Ge6SSe4Te (space group P3m1) | DFT (r2SCAN) (remark: doubtful: it relaxed to a cell whose proportions differ from the given one's by over 8%) | lowest optical phonon at the zone centre (negative if imaginary): 30.98 cm⁻¹ | mean lattice thermal conductivity at 300 K: 1.438 W/(m K) | lattice thermal conductivity across the c axis at 300 K: 1.806 W/(m K) | lattice thermal conductivity along the c axis at 300 K: 0.701 W/(m K) | mean lattice thermal conductivity at 300 K with a single isotope of each element: 1.450 W/(m K)
HfMn$_{2}$GeN$_{4}$ (space group Cm) | DFT (r2SCAN) (remark: not the ground state) | lowest optical phonon at the zone centre (negative if imaginary): -175.9 cm⁻¹
CsCuSe (space group Cmcm), +2.4% uniaxial strain along [100] | optPBE-vdW | lowest optical phonon at the zone centre (negative if imaginary): 20.75 cm⁻¹
In$_{5}$N$_{2}$P$_{2}$As (space group R3m), ε$_{biax}$ = +2.4% in the (0001) plane | DFT (PBEsol) | lowest optical phonon at the zone centre (negative if imaginary): 33.15 cm⁻¹
GaBiSb$_{2}$S$_{6}$ (space group R3m) | r2SCAN+D3(BJ) | lowest optical phonon at the zone centre (negative if imaginary): -29.03 cm⁻¹
SnLi$_{2}$Cs$_{2}$O$_{4}$ (space group C2/m) | DFT (PBEsol) | lowest optical phonon at the zone centre (negative if imaginary): 52.17 cm⁻¹ | mean electronic relative permittivity: 4.138 | long-wavelength refractive index (mean over directions): 2.034
Cs2SrCdBi2 (space group P-4m2), on the lattice of Cs2SrMgBi2 | DFT (r2SCAN) | lowest optical phonon at the zone centre (negative if imaginary): 37.08 cm⁻¹
PdTa$_{5}$ (space group P4/mmm) | DFT (PBEsol) | lowest optical phonon at the zone centre (negative if imaginary): 72.39 cm⁻¹
In2Al5As4P3 (space group R3m) | DFT (r2SCAN) | lowest optical phonon at the zone centre (negative if imaginary): 36.90 cm⁻¹
Hf$_{3}$CO$_{2}$ (space group Immm), ε$_{biax}$ = +2% in the (001) plane | hybrid DFT (HSE06) | lowest optical phonon at the zone centre (negative if imaginary): 37.87 cm⁻¹
BeMg$_{3}$Se$_{2}$Te$_{2}$ (space group R3m) | PET-OMat-S+D3(BJ) (machine-learned potential) | lowest optical phonon at the zone centre (negative if imaginary): 34.41 cm⁻¹
Br2ICl (space group C2/m) | r2SCAN+D3(BJ) (remark: doubtful: it relaxed to a cell whose proportions differ from the given one's by over 8%) | lowest optical phonon at the zone centre (negative if imaginary): 32.62 cm⁻¹
LiGaS2 (space group I-42d) | PET-OMat-S+D3(BJ) (machine-learned potential) | lowest optical phonon at the zone centre (negative if imaginary): 114.5 cm⁻¹
V$_{2}$MnO$_{4}$ (space group Fd-3m) | PET-OMat-S (machine-learned potential) (remark: not the ground state) | lowest optical phonon at the zone centre (negative if imaginary): 164.3 cm⁻¹
AlScZnSSe$_{3}$ (space group P1) | SevenNet-l3i5 (machine-learned potential) | lowest optical phonon at the zone centre (negative if imaginary): 63.80 cm⁻¹
CaMg2Al2Se6 (space group P1) | DFT (r2SCAN) | lowest optical phonon at the zone centre (negative if imaginary): 50.77 cm⁻¹ | mean electronic relative permittivity: 4.522 | long-wavelength refractive index (mean over directions): 2.126
GaAuYMg (space group F-43m), under uniaxial strain of +2% in the [110] direction, other dimensions fixed | hybrid DFT (HSE06) | lowest optical phonon at the zone centre (negative if imaginary): 75.23 cm⁻¹
KRbBr$_{2}$F$_{2}$ (space group Cmcm), +3% biaxial strain in (100), no Poisson relaxation | DFT (r2SCAN) | lowest optical phonon at the zone centre (negative if imaginary): 27.89 cm⁻¹ | mean electronic relative permittivity: 2.581 | long-wavelength refractive index (mean over directions): 1.607
AuMgSrSi$_{2}$ (space group I-4m2) | hybrid DFT (HSE06) | lowest optical phonon at the zone centre (negative if imaginary): 83.54 cm⁻¹
Ba2LuO3Cl (space group P4/nmm) | DFT (r2SCAN) | lowest optical phonon at the zone centre (negative if imaginary): 37.51 cm⁻¹ | mean electronic relative permittivity: 3.677 | long-wavelength refractive index (mean over directions): 1.918 | birefringence (extraordinary less ordinary index): 0.015
Al$_{2}$GaInN$_{4}$ (space group I-42m) | DFT (r2SCAN) | lowest optical phonon at the zone centre (negative if imaginary): 179.9 cm⁻¹
Mg$_{2}$PH (space group R-3m) | vdW-DF | lowest optical phonon at the zone centre (negative if imaginary): 226.8 cm⁻¹
ZnN$_{6}$ (space group P2$_{1}$/c) | rVV10 | lowest optical phonon at the zone centre (negative if imaginary): 31.24 cm⁻¹
AlY$_{3}$N (space group Pm-3m) | hybrid DFT (HSE06) | lowest optical phonon at the zone centre (negative if imaginary): 146.7 cm⁻¹